Calculated properties

1. tetragonal Zr2NiRuSb2 in I-42d, tetragonal, p-type carriers: HSE06 with spin–orbit coupling 600 K Seebeck coefficient when doped to 1e+18 carriers per cubic centimeter 635 uV/K, 600 K Seebeck coefficient when doped to 1e+19 carriers per cubic centimeter 441 uV/K, 600 K Seebeck coefficient when doped to 1e+20 carriers per cubic centimeter 266 uV/K, 600 K Seebeck coefficient when doped to 1e+21 carriers per cubic centimeter 147 uV/K
2. rhombohedral CsCa(NO2)3 in R3, rhombohedral, conduction-band electrons: HSE06 with spin–orbit coupling (remark: The electrons are so heavy that they may hop rather than move in bands, which the calculation assumes) 600 K Seebeck coefficient when doped to 1e+18 carriers per cubic centimeter -816 uV/K, 600 K Seebeck coefficient when doped to 1e+19 carriers per cubic centimeter -618 uV/K, 600 K Seebeck coefficient when doped to 1e+20 carriers per cubic centimeter -420 uV/K, 600 K Seebeck coefficient when doped to 1e+21 carriers per cubic centimeter -223 uV/K